DFT results

Task: estimate the r²SCAN result for a (10-10) slab of NiAs-type BaO (outermost layer Ba, subsurface 2 O).
Answer: outer atoms move out from slab middle (Ba) -0.20 Å

Q: What does r²SCAN give for a (100) slab of La2Rh6B (Fm-3m) (outermost layer half a plane of La2Rh2, subsurface Rh4B)?
A: The outer atoms move out from slab middle (Rh) is -0.52 Å and the outer atoms move out from slab middle (La) is -0.24 Å.

Q: What does r²SCAN give for a (100) slab of La5Rh4 (Pnma) (outermost layer Rh, subsurface 2 La and 2 La)?
A: The outer atoms move out from slab middle (Rh) is -0.28 Å.

Q: What does r²SCAN+U give for the (20-1) surface of KNiGa2(PO4)3·2H2O (C2/c) (ending in O over O, O and O)?
A: The outer atoms move out from slab middle (O) is -0.09 Å.

Task: estimate the r²SCAN+rVV10 result for the (110) surface of PbYb2S4 (Pnma) (ending in half a plane of S over YbS, YbS, Pb2S2, YbS, YbS and 2 S).
Answer: outer atoms move out from slab middle (S) -0.27 Å

Q: What does r²SCAN give for a (100) slab of ZnAlON (Pca21) (outermost layer ZnAlON, subsurface ZnAlON)?
A: The outer atoms move out from slab middle (O) is -0.08 Å, the outer atoms move out from slab middle (Zn) is -0.27 Å, the outer atoms move out from slab middle (Al) is -0.29 Å and the outer atoms move out from slab middle (N) is 0.00 Å.

Q: What does r²SCAN give for a (101) slab of Hf2Pd (I4/mmm) (outermost layer half a plane of Pd, subsurface Hf)?
A: The outer atoms move out from slab middle (Pd) is -0.20 Å.

Q: What does r²SCAN give for a (10-10) slab of BaSrPd2P2 (P-3m1) (outermost layer P (out of PdP), subsurface Pd (out of PdP) and BaSr)?
A: The outer atoms move out from slab middle (P) is -0.24 Å.